crystal & space group & system & functional & remark & result \\
\hline
lead metatantalate (PbTa$_2$O$_6$) & P4/mmm & +2.25% [001] uniaxial strain & HSE & - & computed min. direct gap 3.676 eV \\
GaAl$_2$CrS$_6$ & C2/c & at a temperature of 600 K & r²SCAN & - & phonon thermal conductivity 2.4 W/(m K); κ$_L$ (isotopically pure) 2.4 W/(m K); lattice thermal conductivity κ$_L$ for 100 nm grains 1.7 W/(m K); thermal diffusivity of the lattice 1.1 mm²/s; constant-volume heat capacity 2.09 MJ/(m³ K); anharmonic phonon line width in % of frequency (heat-capacity-weighted average) 4.6 \\
InGa$_4$P$_5$ & I$\bar{4}$m2 & (100) surface, 3.9 Å slab & GGA-PBEsol & - & specific surface energy 0.67 J m⁻² \\
ZnTiMo(PO$_4$)$_3$ & R3c & - & r2SCAN+U & - & distance to the convex hull 40 meV atom⁻¹; ρ$_{calc}$ 3.64 g/cm^3 \\
NbWSe$_4$ & P$\bar{6}$m2 & - & rev-vdW-DF2 & - & volume 21.3 Å^3/atom \\
F$\bar{4}$3m CdSe (110) on top of Fm$\bar{3}$m SnTe (110) & - & - & r2SCAN+rVV10 with HSE06 band edges & - & valence-band offset (CdSe minus SnTe) -1.56 eV; conduction-band offset (CdSe minus SnTe) -0.422 eV \\
BaMg(CO3)2 & R-3c & - & r²SCAN & - & mean Ba on-site force constant 89 N/m; mean Mg on-site force constant 162 N/m; mean C on-site force constant 910 N/m; mean O on-site force constant 397 N/m \\
SrY$_3$Pt$_8$ & P3m1 & - & r²SCAN & - & mean Bader effective charge Q$_B$ of Sr 1.32 e; mean Bader effective charge Q$_B$ of Y 1.78 e; mean Bader effective charge Q$_B$ of Pt -0.83 e \\
SrSnN$_2$ & I$\bar{4}$2d & - & r²SCAN & signs depend on the cell's orientation & lattice-mediated part of the Pockels coefficient r$_{63}$ -2.22 pm/V; lattice-mediated part of the Pockels coefficient r$_{41}$ -0.71 pm/V \\
La$_2$CuCdAs$_2$O$_2$ & P$\bar{4}$m2 & - & r²SCAN & - & lightness in the CIE L*a*b* color space 56; colour parameter a* -1; yellowness (b*) -11; C* value in CIELAB color space 11 \\
SrAs2O4 & C2 & - & r2SCAN and r2SCAN+rVV10 & signs depend on the cell's orientation & 22 component of the linear electro-optic tensor r -4.34 pm/V; 32 component of the linear electro-optic tensor r 1.37 pm/V; 12 component of the linear electro-optic tensor r 0.84 pm/V; 61 component of the linear electro-optic tensor r 0.24 pm/V; 52 component of the linear electro-optic tensor r -0.24 pm/V; 43 component of the linear electro-optic tensor r 0.22 pm/V \\
SrInAlTe$_4$ & P4/nbm & at a temperature of 300 K & r2SCAN+rVV10 & - & κ$_{ph}$ ∥ a 1.4 W/(m K); lattice contribution to the b-axis thermal conductivity 1.4 W/(m K); c-axis lattice thermal conductivity 2.5 W/(m K) \\
LaRhAs$_2$ & R$\bar{3}$m & - & r²SCAN & - & lightness in the CIE L*a*b* color space 75; colour parameter a* 1; yellowness (b*) 4; C* value in CIELAB color space 4 \\
IrMn & P4/mmm & - & r²SCAN & - & DOS near E$_F$ (about ±0.4 eV) 1.108 states/eV per atom; largest on-site spin moment 3.466 μB; local orbital moment on the most magnetic species 0.074 μB \\
Ag$_4$Si$_2$TeSe$_5$ & Cm & - & r²SCAN & - & volume 25.7 Å^3/atom \\
Li$_5$CuSe$_3$ & C2/c & - & r2SCAN shifted to the HSE06 gap & - & direct-transition absorption onset at α = 1 × 10⁴ cm⁻¹ 3.01 eV; computed absorption threshold measured from the band-gap energy 0.06 eV; direct-transition absorption onset at α = 10 × 10⁴ cm⁻¹ 3.50 eV; direct absorption coefficient at 589 nm 0.00 per μm; η$_{max}$ of an ideal 0.5 μm thick solar cell (direct transitions only) 4.5 % \\
Pb5Bi2S8 & P-3m1 & - & r2SCAN+rVV10 & - & ρ$_{calc}$ 7.24 g/cm^3; E$_{compound}$ − E$_{competing}$ phases 16 meV atom⁻¹; cohesive energy per atom 3.60 eV per atom \\
thiospinel copper thiochromite & - & (110) surface, outermost layer CuCrS$_2$, subsurface S & r²SCAN & - & vacuum work function 5.66 eV \\
Pt$_8$GeB$_3$ & P$\bar{3}$m1 & (20$\bar{2}$1) surface & r²SCAN & - & specific surface energy 1.16 J m⁻² \\
Ga7N3As4 & R3 & - & LDA & - & CBM effective mass 0.04 m_0 \\
Rb$_2$TlTeSe & P2$_1$/m & - & r2SCAN+rVV10 & - & real part of the relative permittivity at 633 nm 5.2; imaginary part of the dielectric function at 633 nm 1.4 \\
Pm$\bar{3}$n W (100)/P6$_3$mc ZnO (10$\bar{1}$0) interface & - & - & r2SCAN+rVV10 & this method failed a lab check: work of separation & work of separation 2.90 J m⁻² \\
Ba2SrAs2 & P-3m1 & +1.5% biaxial strain in the (0001) plane & r²SCAN & - & strain energy 3.000 meV atom⁻¹; average of the two in-plane principal stresses (tension taken as positive) 0.887 GPa \\
Ta$_2$NbMoB$_4$ & Amm2 & neutral missing boron atom (site 1 of 3), pure-element reservoirs, 24-atom supercell & r2SCAN+SOC & - & defect formation energy 2.33 eV \\
Ba$_2$Sr$_4$As$_3$O$_2$ & I4/mmm & - & r2SCAN+rVV10 & - & ε$_2$ at 3 eV excluding the intraband (Drude) term 5.3; ε$_2$ at 5 eV excluding the intraband (Drude) term 6.7 \\
In$_4$AlSb$_5$ & I$\bar{4}$m2 & +2.25% shear deformation between [110] and [001] & PET-OMat-S+D3(BJ) (machine-learned potential) & without LO-TO splitting & maximum zone-center phonon frequency (no LO-TO splitting) 303 cm⁻¹ \\
calcite-type InBO3 & R-3c & at 300 K & r²SCAN & - & κ$_{ph}$ ∥ a 17 W/(m K); lattice contribution to the b-axis thermal conductivity 17 W/(m K); c-axis lattice thermal conductivity 17 W/(m K) \\
SrCuSi4O10 & P4/ncc & - & r²SCAN & - & Sr root mean square displacement (1D RMSD) at 0 K 0.042 angstrom; Cu root mean square displacement (1D RMSD) at 0 K 0.040 angstrom; Si root mean square displacement (1D RMSD) at 0 K 0.042 angstrom; O root mean square displacement (1D RMSD) at 0 K 0.064 angstrom \\
GaAl$_2$P$_2$As & P3m1 & - & PBEsol on HSE06 bands+SOC & - & mobility of holes parallel to the basal plane at T = 300 K 277.4 cm²/Vs; μ$_h$ along c at 300 K 52.10 cm²/Vs; average hole mobility in the strained plane at 300 K 277.4 cm²/Vs; hole mobility μ$_⊥$ at 300 K (perpendicular to the strain plane) 52.10 cm²/Vs \\
Hf2ON2 & P1 & C on N's site, site 1a at 0.98 0.2 0.92 & r2SCAN with HSE06 band edges & - & 300 K emission peak width (FWHM) for capture of a CBM electron by the 0 charge state 0.52 eV \\
Sc$_4$As$_3$S & Cmmm & under biaxial strain of +1% in the (001) plane & GGA-PBEsol & - & volume 19.4 Å^3/atom \\
strontium zinc oxysulfide (SrZnOS) & P6$_3$mc & - & HSE & - & computed minimum vertical gap between the valence and conduction bands 3.82 eV; computed band gap including spin-orbit coupling 3.81 eV \\